We ran r2SCAN meta-GGA on Ti4C3O in R-3m, #166 and found that its energy above hull is 31 meV/atom, its cohesive energy is 7.02 eV/atom, its states at Fermi level is 0.35 per eV per atom, its unenhanced Sommerfeld coefficient is 6.72 mJ/(mol K²) and its density is 5.00 g/cm³.

We ran r2SCAN meta-GGA on Ti2WZn in P4/mmm and found that its energy above hull is 78 meV/atom, its cohesive energy is 4.78 eV/atom, its states at Fermi level is 0.97 per eV per atom, its unenhanced Sommerfeld coefficient is 9.16 mJ/(mol K²), its density is 9.25 g/cm³ and its formation energy with spin-orbit coupling is -0.074 eV/atom.

We ran r2SCAN meta-GGA on NaPtTeO6 in P-31c, #163 and found that its energy above hull is 43 meV/atom, its cohesive energy is 3.91 eV/atom, its states at Fermi level is 0.46 per eV per atom, its unenhanced Sommerfeld coefficient is 9.90 mJ/(mol K²), its density is 6.22 g/cm³ and its formation energy with spin-orbit coupling is -1.020 eV/atom.

We ran r2SCAN meta-GGA on Y2Co2Cu in C2/c, #15 and found that its energy above hull is 113 meV/atom, its cohesive energy is 4.38 eV/atom, its states at Fermi level is 0.52 per eV per atom, its unenhanced Sommerfeld coefficient is 6.10 mJ/(mol K²) and its density is 6.62 g/cm³.

We ran r2SCAN meta-GGA on Sc4GeSe2S in P2/m, #10 and found that its energy above hull is 13 meV/atom, its cohesive energy is 5.22 eV/atom, its states at Fermi level is 0.38 per eV per atom, its unenhanced Sommerfeld coefficient is 7.12 mJ/(mol K²) and its density is 4.61 g/cm³.

When YCo4Si6 in I-42m, #121 is calculated with r2SCAN meta-GGA, the energy above hull is 106 meV/atom, the cohesive energy is 5.10 eV/atom, the states at Fermi level is 0.42 per eV per atom, the unenhanced Sommerfeld coefficient is 11.0 mJ/(mol K²) and the density is 5.47 g/cm³.

When Ba3Cu2As4 in C2/m, #12 is calculated with r²SCAN+rVV10, the energy above hull is 14 meV/atom, the cohesive energy is 3.96 eV/atom, the states at Fermi level is 0.04 per eV per atom, the unenhanced Sommerfeld coefficient is 0.90 mJ/(mol K²) and the density is 5.90 g/cm³.

When Sr6MgZn5 in Cmmm, #65 is calculated with r2SCAN meta-GGA, the energy above hull is 49 meV/atom, the cohesive energy is 1.78 eV/atom, the states at Fermi level is 0.70 per eV per atom, the unenhanced Sommerfeld coefficient is 19.9 mJ/(mol K²) and the density is 3.99 g/cm³.

We ran r²SCAN+rVV10 on BaCuSnP in P4/nmm, #129 and found that its energy above hull is 83 meV/atom, its cohesive energy is 3.95 eV/atom, its states at Fermi level is 0.59 per eV per atom, its unenhanced Sommerfeld coefficient is 5.56 mJ/(mol K²), its density is 5.78 g/cm³ and its formation energy with spin-orbit coupling is -0.612 eV/atom.

When Mg6HgCd2 in P-62m, #189 is calculated with r2SCAN meta-GGA, the energy above hull is 0.0 meV/atom, the cohesive energy is 1.57 eV/atom, the states at Fermi level is 0.28 per eV per atom, the unenhanced Sommerfeld coefficient is 5.85 mJ/(mol K²), the density is 4.94 g/cm³ and the formation energy with spin-orbit coupling is -0.157 eV/atom.

When HfZr2Pd4As4 in Pm, #6 is calculated with r2SCAN meta-GGA, the energy above hull is 1 meV/atom, the cohesive energy is 5.05 eV/atom, the states at Fermi level is 0.10 per eV per atom, the unenhanced Sommerfeld coefficient is 2.5 mJ/(mol K²), the density is 9.05 g/cm³ and the formation energy with spin-orbit coupling is -0.901 eV/atom.

When YScAu2Si2 in P3m1, #156 is calculated with r2SCAN meta-GGA, the energy above hull is 12 meV/atom, the cohesive energy is 4.90 eV/atom, the states at Fermi level is 0.22 per eV per atom, the unenhanced Sommerfeld coefficient is 3.06 mJ/(mol K²), the density is 8.49 g/cm³ and the formation energy with spin-orbit coupling is -0.879 eV/atom.

When Tb3Ag3Ga8 in Immm, #71 is calculated with r2SCAN meta-GGA, the energy above hull is 0.0 meV/atom, the states at Fermi level is 0.20 per eV per atom, the unenhanced Sommerfeld coefficient is 6.7 mJ/(mol K²) and the density is 8.58 g/cm³.

When AuIr2S4 in Fd-3m is calculated with r2SCAN meta-GGA, the energy above hull is 87 meV/atom, the cohesive energy is 4.60 eV/atom, the states at Fermi level is 0.70 per eV per atom, the unenhanced Sommerfeld coefficient is 11.62 mJ/(mol K²), the density is 9.23 g/cm³ and the formation energy with spin-orbit coupling is -0.398 eV/atom.

We ran r2SCAN meta-GGA on Fe4Pd15Bi in P4/mmm, #123 and found that its energy above hull is 12 meV/atom, its cohesive energy is 4.28 eV/atom, its states at Fermi level is 0.42 per eV per atom, its unenhanced Sommerfeld coefficient is 19.8 mJ/(mol K²), its density is 11.26 g/cm³ and its formation energy with spin-orbit coupling is -0.151 eV/atom.

When Zr9TiIn2 in P4/mmm, #123 is calculated with r2SCAN meta-GGA, the energy above hull is 31 meV/atom, the cohesive energy is 5.23 eV/atom, the states at Fermi level is 0.89 per eV per atom, the unenhanced Sommerfeld coefficient is 25.2 mJ/(mol K²) and the density is 6.84 g/cm³.